At the GGA-PBEsol level, Hg3MgTe5Zn (space group #8) shows a unit cell volume of 659.7 Å³ and a number of formula units Z of 2. According to r²SCAN, Ag4HfZn5 (space group #123) has a unit cell volume (Z = 1) of 159.5 Å³. At the r²SCAN level, PPdY (space group #216) shows a unit cell volume of 242.7 Å³ and a number of formula units Z of 4. At the SevenNet-l3i5 (machine-learned potential) level, 27R-silicon carbide (space group #160) shows a unit cell volume (hexagonal axes) of 566.6 Å³ and a number of atoms in the cell of 54.